Compound; Symmetry; Case; Functional; Surface formation energy [J m-2]
Zr5S2; C2/c, no. 15; (11-1) face; r²SCAN+rVV10; 1.72
Gd3ScO6; Cmc21; (310) surface; r²SCAN+rVV10; 1.36
GaSn2Bi; R3m; (02-21) surface; r²SCAN+rVV10; 0.69
Ta2Mo5; R-3m; (11-20) surface; r2SCAN; 3.04
Sc6C2NS3; C2/m; (001) surface, ending in half a plane of S over 3 Sc; r2SCAN; 1.57
Li3CuHgZnSnSiS8; P1, no. 1; (2-30) face; r2SCAN; 0.34
CsSc2Si2Te2; P-3m1, no. 164; (10-10) face; r2SCAN; 0.33
WFe; P63/mmc, no. 194; (10-11) face; r2SCAN; 2.89